{"formula": "CaBi6S4", "sg": "P-3m1, No. 164", "xc": "r²SCAN", "E_f [eV/atom]": -0.59}
{"formula": "Zr2CoSn2", "sg": "C2/m, No. 12", "xc": "r²SCAN", "N(EF) including spin-orbit coupling [per eV per atom]": 0.39}
{"formula": "Cu2MgSnTe4", "sg": "I-42m, No. 121", "case": "point defect F_Te", "xc": "r2SCAN+rVV10 with HSE06 band edges", "remark": "further charges may be stable", "zero-phonon line for electron capture in charge state +1 [eV]": 0.52, "reorganisation energy λ for electron capture by a centre of charge +1 [eV]": 0.45, "average phonon energy ⟨ħω⟩ for electron trapping at a defect of charge +1 [meV]": 16, "lower-bound Huang-Rhys factor for capture of an electron by the defect with charge +1": 29.2, "classical barrier for nonradiative electron capture in the +1 charge state [eV]": 0.00}
{"formula": "YCuIn", "sg": "P-62m, No. 189", "xc": "r²SCAN", "V/N [Å³/atom]": 20.9}
{"formula": "NpAsP", "sg": "P4/nmm, No. 129", "xc": "r²SCAN", "N(EF) including spin-orbit coupling [per eV per atom]": 0.66}
{"formula": "hexagonal Nb2AlC(0001) on hexagonal AlN(0001)A", "xc": "r2SCAN+rVV10", "shortest interfacial contact distance [angstrom]": 2.07, "interfacial dipole energy [eV]": -0.270}
{"formula": "Al2IrO6", "sg": "P42/mnm", "xc": "r²SCAN", "11 component of the elastic stiffness tensor in Voigt notation [GPa]": 341, "12 component of the elastic stiffness tensor in Voigt notation [GPa]": 217, "13 component of the elastic stiffness tensor in Voigt notation [GPa]": 154, "33 component of the elastic stiffness tensor in Voigt notation [GPa]": 470, "44 component of the elastic stiffness tensor in Voigt notation [GPa]": 135, "66 component of the elastic stiffness tensor in Voigt notation [GPa]": 219}
{"formula": "Y2Cu2O2TeSe", "sg": "P4mm", "xc": "r²SCAN", "electronic dielectric constant": 7.51, "lattice contribution to the permittivity ε_latt": 11.3, "optical index n": 2.74, "birefringence magnitude": 0.213, "reflectivity below the band gap": 0.216, "optical polarizability [Å³ per formula unit]": 22.8}